First-principles data

r2SCAN meta-GGA run on Sn4La3Sr3 (space group Amm2) (remark: metallic, and in good metals electrons carry most of the heat) finished: Pugh's ductility index (B/G) = 1.45, v_l = 3.85 km s⁻¹, shear sound velocity = 2.31 km s⁻¹, average sound velocity = 2.55 km s⁻¹, Θ_D = 232 K, lower limit of lattice thermal conductivity = 0.44 W m-1 K-1
r2SCAN+rVV10 run on RbOsCl6 (space group R-3m) finished: splitting between the top valence band and the next same-spin band = 0.00 eV
r2SCAN meta-GGA run on PdNi3Sr2Ge4 (space group P-4m2) (remark: metallic, and in good metals electrons carry most of the heat) finished: Pugh's ductility index (B/G) = 2.16, v_l = 4.66 km s⁻¹, shear sound velocity = 2.49 km s⁻¹, average sound velocity = 2.78 km s⁻¹, Θ_D = 317 K, lower limit of lattice thermal conductivity = 0.79 W m-1 K-1
r2SCAN+rVV10 run on Cs2TcI2Br4 (space group I4/mmm) finished: size of the spin moment per technetium atom with spin-orbit interaction included = 2.21 Bohr magnetons